triclinic MoW3S4Se4 [P1, #1]
functional: r2SCAN+rVV10
unit cell volume: 233.1 Å³
number of formula units Z: 1

rhombohedral TiO2 (titanium(IV) oxide) [R32, #155]
functional: DFT (PBE)
unit cell volume (hexagonal axes, Z = 9): 632.3 Å³
volume per atom: 23.42 Å³

tetragonal rubidium mercury chromium fluoride Rb16Hg7CrF32 [P4/mmm, #123]
functional: r2SCAN0
unit cell volume: 1120 Å³
number of atoms in the cell: 56
volume per atom: 20.00 Å³

Ga7NAs6 [I-4m2]
functional: r2SCAN meta-GGA
unit cell volume (Z = 2): 581.6 Å³

hexagonal ErSi2 (erbium disilicide) [P6/mmm, #191]
functional: DFT (PBEsol)
remark: not the ground state
unit cell volume (Z = 1): 53.31 Å³

NbTe [P-6m2]
functional: r2SCAN+SOC
unit cell volume: 43.35 Å³
number of atoms in the cell: 2
volume per atom: 21.67 Å³

trigonal BaThCuZnSi2 [P3m1, #156]
functional: DFT (PBEsol)
unit cell volume: 135.0 Å³
number of formula units Z: 1
volume per atom: 22.50 Å³

CdZn2Se2Te [P3m1]
functional: SevenNet-l3i5 (machine-learned potential)
unit cell volume (Z = 2): 331.3 Å³
volume per atom: 27.61 Å³

tetragonal AgBGeO4 [I-4, #82]
functional: r2SCAN meta-GGA
unit cell volume (Z = 2): 163.0 Å³
volume per atom: 11.64 Å³

LiC [Immm]
functional: DFT (PBE)
unit cell volume (8 atoms): 93.98 Å³

trigonal lanthanum scandium nickel silicide LaScNi2Si2 [P-3m1, #164]
functional: DFT (PBEsol)
unit cell volume (6 atoms): 102.5 Å³

LiSrBi [P4/nmm]
functional: DFT (PBEsol)
unit cell volume: 171.0 Å³
number of formula units Z: 2
volume per atom: 28.49 Å³

monoclinic RaBa2SrCe3ThAs8 [C2/m, #12]
functional: r2SCAN+rVV10
unit cell volume (32 atoms): 982.4 Å³

monoclinic lithium carbide Li4C3 [C2/m, #12]
functional: r2SCAN+rVV10
unit cell volume (Z = 2): 135.1 Å³

SrTeO3 [R3m]
functional: r2SCAN meta-GGA
unit cell volume (hexagonal axes): 274.8 Å³
number of formula units Z: 3

tetragonal CsMg4P2As [P4/mmm, #123]
functional: optB88-vdW
unit cell volume (Z = 1): 207.8 Å³

tetragonal TiV5Cr2 intermetallic [I4/mmm, #139]
functional: r2SCAN meta-GGA
unit cell volume (16 atoms): 209.4 Å³

trigonal scandium indium gallium oxide ScInGa2O6 [P-3m1, #164]
functional: DFT (PBEsol)
unit cell volume: 112.4 Å³
number of formula units Z: 1

tetragonal gold zinc chloride Au2ZnCl4 [I-42m, #121]
functional: SCAN+rVV10
unit cell volume (Z = 2): 347.5 Å³

MgCuPI [P4/mmm]
functional: DFT (PBE)
unit cell volume (4 atoms): 83.95 Å³

orthorhombic NiB (nickel monoboride) [Pnma, #62]
functional: HSE06 hybrid DFT
unit cell volume: 62.91 Å³
number of formula units Z: 4

B1 indium mononitride
functional: DFT (PBEsol)
remark: doubtful
unit cell volume: 100.6 Å³
number of atoms in the cell: 8
volume per atom: 12.57 Å³

hexagonal zinc monoselenide
functional: HSE06 hybrid DFT
unit cell volume: 92.73 Å³
number of formula units Z: 2

rhombohedral NiTe (nickel monotelluride) [R3m, #160]
functional: r2SCAN+rVV10
unit cell volume (hexagonal axes): 339.1 Å³
number of formula units Z: 9

triclinic CuAu2PS4 [P1, #1]
functional: r2SCAN meta-GGA
unit cell volume (Z = 1): 163.6 Å³
volume per atom: 20.45 Å³

HfZr2S5Se [P3m1]
functional: rVV10
unit cell volume (Z = 1): 211.0 Å³

monoclinic W3Mo2 intermetallic [C2/m, #12]
functional: PET-OMAD-S (machine-learned potential)
unit cell volume: 155.6 Å³
number of formula units Z: 2

monoclinic C14Cl8S2 [P21/c, #14]
functional: r2SCAN+D3(BJ)
unit cell volume (Z = 2): 827.0 Å³
volume per atom: 17.23 Å³

orthorhombic strontium gallium telluride Sr2Ga2Te5 [Pbca, #61]
functional: r2SCAN meta-GGA
unit cell volume: 2573 Å³
number of formula units Z: 8
volume per atom: 35.73 Å³

cubic VPt intermetallic [Pm-3m, #221]
functional: r2SCAN meta-GGA
unit cell volume (2 atoms): 30.27 Å³

orthorhombic RhAgCu5Al intermetallic [Pmm2, #25]
functional: r2SCAN meta-GGA
unit cell volume (Z = 1): 102.6 Å³
volume per atom: 12.83 Å³

monoclinic Sc4TiAsTe2 [P2/m, #10]
functional: DFT (PBEsol)
remark: not the ground state
unit cell volume: 182.4 Å³
number of formula units Z: 1